Q: What does r²SCAN+U give for SrCu2(BO3)2 (space group I-42m)?
A: The net magnetic moment is 0.00 μB per formula unit.

Task: estimate the r2SCAN result for YPt4Be4 (space group P42/nmc, no. 137).
Answer: net magnetic moment 0.00 μB per formula unit

Q: What does PBEsol give for Cr3TcB8 (space group Pm, no. 6)?
A: The net magnetic moment is 0.00 μB per formula unit.

Q: What does revTPSS give for h-holmium manganite (remark: 4f moments left out)?
A: The net magnetic moment is 1.33 μB per formula unit.

Task: estimate the r2SCAN result for La5Os3CoO16 (space group P-1).
Answer: net magnetic moment 0.00 μB per formula unit

Task: estimate the r²SCAN+rVV10 result for YbUPo4 (space group Imm2).
Answer: net magnetic moment 0.00 μB per formula unit

Q: What does r2SCAN give for NaAuF2 (space group R-3m, no. 166)?
A: The net magnetic moment is 0.00 μB per formula unit.

Q: What does r2SCAN give for Ca2MnSbO6 (space group P-1, no. 2)?
A: The net magnetic moment is 0.00 μB per formula unit.

Q: What does r2SCAN give for Mg5Ir2Pt (space group I41/amd, no. 141)?
A: The net magnetic moment is 0.00 μB per formula unit.

Task: estimate the r2SCAN result for EuEr2S4 (space group Pnma, no. 62) (remark: 4f moments left out; the magnetic order is undecided).
Answer: net magnetic moment 0.00 μB per formula unit

Task: estimate the r2SCAN result for cubic lanthanum aluminate.
Answer: net magnetic moment 0.00 μB per formula unit

Q: What does r²SCAN+rVV10 give for LiNpSn2Br8 (space group P2/m, no. 10)?
A: The net magnetic moment is 4.00 μB per formula unit.

Task: estimate the r2SCAN result for Ta5WCrC5 (space group P4/nmm, no. 129).
Answer: net magnetic moment 0.00 μB per formula unit

Q: What does r²SCAN+rVV10 give for V2Co3Al (space group P4/mmm, no. 123) (remark: another spin order may be lower)?
A: The net magnetic moment is 4.14 μB per formula unit.

Q: What does BLYP give for Co5Ag6Ni (space group P3m1, no. 156) (remark: another spin order may be lower)?
A: The net magnetic moment is 8.89 μB per formula unit.

Q: What does MS1 give for NaRuF6 (space group R-3) (remark: other calculations of this phase find no net moment)?
A: The net magnetic moment is 3.00 μB per formula unit.

Q: What does PBE+U give for EuPdPb (space group Pnma, no. 62)?
A: The net magnetic moment is 7.13 μB per formula unit.

Q: What does r2SCAN give for Ta11MoSi24 (space group C2, no. 5)?
A: The net magnetic moment is 0.00 μB per formula unit.

Task: estimate the r²SCAN+rVV10 result for Ba8AuP5 (space group I-4, no. 82).
Answer: net magnetic moment 0.00 μB per formula unit

Task: estimate the PBE result for TbIrGe (space group Pnma, no. 62) (remark: 4f moments left out).
Answer: net magnetic moment 0.00 μB per formula unit

Q: What does r²SCAN+U give for NaNi2SbO6 (space group C2/m)?
A: The net magnetic moment is 0.00 μB per formula unit.

Task: estimate the r²SCAN-L result for Mo2VSnS8 (space group Imm2, no. 44) (remark: another spin order may be lower).
Answer: net magnetic moment 1.19 μB per formula unit

Q: What does HSEsol give for Ag2S3 (space group Fdd2, no. 43)?
A: The net magnetic moment is 0.00 μB per formula unit.

Task: estimate the PBE result for K2HfTe3 (space group C2/m, no. 12).
Answer: net magnetic moment 0.00 μB per formula unit